Simulation summary

With r2SCAN+rVV10, we obtain for Ni2GeTe3 (P21) a unit cell volume of 239.0 Å³ and a number of formula units Z of 2.

Calculations on YCrMnSi2 (I-4m2) with r²SCAN yield a unit cell volume (Z = 2) of 168.7 Å³.

With r2SCAN+rVV10, we obtain for columbite-type SnO2 a unit cell volume of 141.4 Å³, a number of atoms in the cell of 12 and a volume per atom of 11.78 Å³.

With PBEsol, we obtain for Cd3Mg2S4Se (R3m) a unit cell volume (hexagonal axes) of 734.7 Å³, a number of atoms in the cell of 30 and a volume per atom of 24.49 Å³.

Calculations on NiRh3Al5O (I-4m2) with r²SCAN yield a unit cell volume (Z = 4) of 509.2 Å³ and a volume per atom of 12.73 Å³.

Calculations on FrLuS2 (P63/mmc) with PET-MAD-S 1.6+D3(BJ) (machine-learned potential) yield a unit cell volume (Z = 2) of 225.4 Å³.

With LDA, we obtain for LiTlCl2 (Cmcm) a unit cell volume (16 atoms) of 371.5 Å³ and a volume per atom of 23.22 Å³.

Calculations on TiTa2C3 (Immm) with r²SCAN yield a unit cell volume (12 atoms) of 129.6 Å³.

With r²SCAN, we obtain for CoRhAs (Pnma) a unit cell volume (12 atoms) of 155.2 Å³ and a volume per atom of 12.93 Å³.

Calculations on As4Te3 (R-3m) with LDA yield a unit cell volume (hexagonal axes) of 517.5 Å³ and a number of atoms in the cell of 21.

With r²SCAN, we obtain for Hf3PtC (Cmcm) a unit cell volume of 340.0 Å³ and a number of atoms in the cell of 20.

Calculations on Ga7AlP8 (P-4m2) with GFN1-xTB (tight binding) yield a unit cell volume of 358.1 Å³ and a number of formula units Z of 1.

With r²SCAN, we obtain for Pt2Si (I4/mmm) a unit cell volume (6 atoms) of 92.64 Å³ and a volume per atom of 15.44 Å³.

Calculations on Co4AlInGaGe (Pmm2) with HSE06 (remark: doubtful) yield a unit cell volume (8 atoms) of 102.7 Å³.

Calculations on Ba2PdO3 (Immm) with r2SCAN+rVV10 yield a unit cell volume (Z = 2) of 207.0 Å³ and a volume per atom of 17.25 Å³.

With r2SCAN+U, we obtain for Sr2CoFeO6 (P42/mnm) a unit cell volume of 228.0 Å³ and a number of formula units Z of 2.

Calculations on PtCo3Ge2Si2 (Pm) with LDA yield a unit cell volume (Z = 1) of 101.8 Å³ and a volume per atom of 12.72 Å³.

With r²SCAN, we obtain for Mg2TiNbO5N (P-1) a unit cell volume of 215.4 Å³ and a number of formula units Z of 2.

With HSE06, we obtain for InBiSe2 (R-3m) a unit cell volume (hexagonal axes, 12 atoms) of 345.9 Å³.

With r²SCAN, we obtain for MgPt4Zn11 (P4/mmm) a unit cell volume of 225.8 Å³ and a number of formula units Z of 1.

Calculations on NaNCO (R3m) with PBEsol yield a unit cell volume (hexagonal axes) of 169.6 Å³, a number of formula units Z of 3 and a volume per atom of 14.14 Å³.

Calculations on Co3NiAl4 (R3) with EAM (force field) yield a unit cell volume (hexagonal axes) of 337.4 Å³, a number of formula units Z of 3 and a volume per atom of 14.06 Å³.

Calculations on Sr2FeN2 (I4/mmm) with r²SCAN yield a unit cell volume (10 atoms) of 188.0 Å³.

Calculations on AlTe (R-3m) with rev-vdW-DF2 yield a unit cell volume (hexagonal axes, Z = 6) of 377.2 Å³.